Simulation summary

r2SCAN run on Y₄PSe₃ in Cmmm finished: distance to the convex hull = 0.0 meV/atom, cohesive energy E_c = 5.48 eV atom⁻¹, D(E_F) = 0.37 per eV per atom, γ_band = 7.04 mJ/(mol K²), crystal density = 5.45 g/cc
r2SCAN run on SnAl₂O₄ in Ama2 finished: molar heat capacity at constant volume at 50 K = 21.7 J/(mol K), molar heat capacity at constant volume at 100 K = 50.4 J/(mol K), molar heat capacity at constant volume at 200 K = 94.5 J/(mol K), molar heat capacity at constant volume at 298 K = 122.5 J/(mol K), molar heat capacity at constant volume at 600 K = 156.8 J/(mol K), molar heat capacity at constant volume at 1000 K = 167.3 J/(mol K)
r2SCAN run on Al₃FeY₂ in P6₃/mmc finished: distance to the convex hull = 12 meV/atom, cohesive energy E_c = 4.39 eV atom⁻¹, D(E_F) = 0.64 per eV per atom, γ_band = 9.06 mJ/(mol K²), crystal density = 4.48 g/cc
r2SCAN run on a-Ni₀.₆₉Si₀.₁₉Mg₀.₁₂ (remark: a learned potential made the glass) finished: vibrational entropy at room temperature = 3.36 k_B per atom, E_ZPE = 41.2 meV/atom
r2SCAN run on Rh₃BaGe₂ in Imma finished: distance to the convex hull = 0.0 meV/atom, cohesive energy E_c = 5.07 eV atom⁻¹, D(E_F) = 0.31 per eV per atom, γ_band = 4.32 mJ/(mol K²), crystal density = 9.00 g/cc
r2SCAN run on RuVSc in Cmcm finished: distance to the convex hull = 89 meV/atom, cohesive energy E_c = 5.37 eV atom⁻¹, D(E_F) = 0.64 per eV per atom, γ_band = 4.53 mJ/(mol K²), crystal density = 6.90 g/cc
r2SCAN run on Ti3PtN in I4/mcm finished: distance to the convex hull = 0.0 meV/atom, cohesive energy E_c = 6.26 eV atom⁻¹, D(E_F) = 0.48 per eV per atom, γ_band = 5.70 mJ/(mol K²), crystal density = 8.61 g/cc, ΔE_f with SOC = -1.360 eV atom⁻¹
r2SCAN+U run on Ni₂Ca₃O₆ in I4/mmm finished: distance to the convex hull = 98 meV/atom, D(E_F) = 0.18 per eV per atom, γ_band = 4.7 mJ/(mol K²), crystal density = 4.29 g/cc
r2SCAN run on Fe₃V₃C in Fd-3m finished: distance to the convex hull = 98 meV/atom, cohesive energy E_c = 5.30 eV atom⁻¹, D(E_F) = 0.72 per eV per atom, γ_band = 11.97 mJ/(mol K²), crystal density = 6.90 g/cc
r2SCAN run on Ta₃SnS₈ in P6₃mc finished: distance to the convex hull = 59 meV/atom, cohesive energy E_c = 5.19 eV atom⁻¹, D(E_F) = 0.35 per eV per atom, γ_band = 9.8 mJ/(mol K²), crystal density = 5.65 g/cc, ΔE_f with SOC = -0.958 eV atom⁻¹
r2SCAN run on AuBaO₂ in C2/m finished: vib. entropy (50 K) = 20.8 J/(mol K), vib. entropy (100 K) = 49.6 J/(mol K), vib. entropy (200 K) = 93.6 J/(mol K), vib. entropy (298 K) = 125.6 J/(mol K), vib. entropy (600 K) = 189.6 J/(mol K), vib. entropy (1000 K) = 239.2 J/(mol K)
r2SCAN run on NdGa in Cmcm finished: distance to the convex hull = 0.0 meV/atom, D(E_F) = 0.78 per eV per atom, γ_band = 3.70 mJ/(mol K²), crystal density = 6.74 g/cc, non-4f contribution to the total magnetic moment = 0.28 μB per formula unit
r2SCAN+U run on BiFeB₂O₆ in R-3 finished: molar heat capacity at constant volume at 50 K = 27 J/(mol K), molar heat capacity at constant volume at 100 K = 71 J/(mol K), molar heat capacity at constant volume at 200 K = 129 J/(mol K), molar heat capacity at constant volume at 298 K = 163 J/(mol K), molar heat capacity at constant volume at 600 K = 214 J/(mol K), molar heat capacity at constant volume at 1000 K = 234 J/(mol K)
r2SCAN run on Zn₅AgBa₆ in Cmmm finished: distance to the convex hull = 37 meV/atom, cohesive energy E_c = 2.04 eV atom⁻¹, D(E_F) = 0.80 per eV per atom, γ_band = 22.7 mJ/(mol K²), crystal density = 5.13 g/cc
r2SCAN run on Ba₃Ge₆O₁₂N₂ in P-3 finished: molar heat capacity at constant volume at 50 K = 104 J/(mol K), molar heat capacity at constant volume at 100 K = 218 J/(mol K), molar heat capacity at constant volume at 200 K = 352 J/(mol K), molar heat capacity at constant volume at 298 K = 428 J/(mol K), molar heat capacity at constant volume at 600 K = 522 J/(mol K), molar heat capacity at constant volume at 1000 K = 554 J/(mol K)
r2SCAN+rVV10 run on non-crystalline silicon-carbon-hydrogen (22 at.% Si, 64 at.% C and 14 at.% H, ρ = 2.324 g/cm³) (remark: a learned potential made the glass) finished: vibrational entropy at room temperature = 0.998 k_B per atom, E_ZPE = 155 meV/atom
r2SCAN+rVV10 run on HgK₄P₂ in R-3m finished: vib. entropy (50 K) = 52.5 J/(mol K), vib. entropy (100 K) = 128.8 J/(mol K), vib. entropy (200 K) = 231.7 J/(mol K), vib. entropy (298 K) = 297.5 J/(mol K), vib. entropy (600 K) = 416.5 J/(mol K), vib. entropy (1000 K) = 505.4 J/(mol K)
r2SCAN run on FeZr₂ in C2/m finished: distance to the convex hull = 119 meV/atom, cohesive energy E_c = 5.33 eV atom⁻¹, D(E_F) = 0.77 per eV per atom, γ_band = 5.46 mJ/(mol K²), crystal density = 6.87 g/cc
r2SCAN run on GaZn₄La₅ in P4/mmm finished: distance to the convex hull = 19 meV/atom, cohesive energy E_c = 3.22 eV atom⁻¹, D(E_F) = 0.94 per eV per atom, γ_band = 22.1 mJ/(mol K²), crystal density = 6.41 g/cc
r2SCAN run on Rh₂Ni₆Co in C2/m finished: distance to the convex hull = 24 meV/atom, cohesive energy E_c = 4.82 eV atom⁻¹, D(E_F) = 1.06 per eV per atom, γ_band = 22.59 mJ/(mol K²), crystal density = 9.97 g/cc
r2SCAN+rVV10 run on Bi₂Ga₃In₂ in C2/m finished: distance to the convex hull = 116 meV/atom, cohesive energy E_c = 2.69 eV atom⁻¹, D(E_F) = 0.40 per eV per atom, γ_band = 6.65 mJ/(mol K²), crystal density = 8.17 g/cc, ΔE_f with SOC = 0.094 eV atom⁻¹
PBEsol+DMFT run on NiGe₂P₃ in Cm finished: electronic specific-heat coefficient γ = 5.094 mJ/(mol K²)
r2SCAN run on Ag₂ScLa₂ in P4/mbm finished: distance to the convex hull = 63 meV/atom, cohesive energy E_c = 3.68 eV atom⁻¹, D(E_F) = 1.16 per eV per atom, γ_band = 13.65 mJ/(mol K²), crystal density = 6.43 g/cc
r2SCAN run on Ir₃Cr₂V in Cmmm finished: distance to the convex hull = 1 meV/atom, cohesive energy E_c = 5.87 eV atom⁻¹, D(E_F) = 0.62 per eV per atom, γ_band = 8.70 mJ/(mol K²), crystal density = 14.9 g/cc, ΔE_f with SOC = -0.368 eV atom⁻¹